Calculated properties

With HSE06, we obtain for ZrTeCl2 in Pnma a calculated band gap Eg of 1.37 eV.
With HSE06, we obtain for the thallium mercury oxide Tl2HgO2 in P-3m1 a calculated band gap Eg of 2.13 eV.
Calculations on the W-Ag compound W3Ag in Pm-3m with GGA-PBE yield a calculated band gap Eg of 0.00 eV.
Calculations on LiFeO2 in Pna21 with GGA-PBE yield a calculated band gap Eg of 1.53 eV.
With r²SCAN, we obtain for Li2BaGeS4 in I-42m a calculated band gap Eg of 2.58 eV. As measured, it has a band gap of 3.66 eV (tetragonal).
With r²SCAN, we obtain for BaGaSiH in Cm a calculated band gap Eg of 0.69 eV.
With HSE06, we obtain for Ge2SiC3 in Cmc2_1 a calculated band gap Eg of 3.30 eV.
Calculations on B1 ZnO with HSE06@PBE yield a calculated band gap Eg of 2.71 eV. Experimentally, ZnO (adamantine, P63mc) has a band gap of 3.3 eV (300 K).